Computed values

formula & symmetry & theory & calculated gap of one spin [eV] \\
\hline
AcPa2O6 & No. 164 & HSE & 5.45 \\
MnFeO$_4$ (manganese iron oxide) & P2/c & HSE & 2.56 \\
Ba$_4$TaP$_4$ (barium tantalum phosphide) & P4$_2$/nmc & HSE & 1.68 \\
RbMnPaS$_3$ (rubidium manganese protactinium sulfide) & Cmcm & HSE & 3.14 \\
CuMnCr4Se8 & F-43m & HSE & 2.32 \\
LaAg$_2$TeO$_6$ & P2$_1$/c & HSE & 3.25 \\
Rb3Mn2Br8 & R-3m & HSE & 5.43 \\
Ag3Mg4Mo6O24 & P-1 & HSE & 4.26 \\
KRu$_2$O$_8$ (potassium ruthenium oxide) & C2/m & HSE & 3.68 \\
BaAcMnS$_4$ (barium actinium manganese sulfide) & Cmcm & HSE & 2.14 \\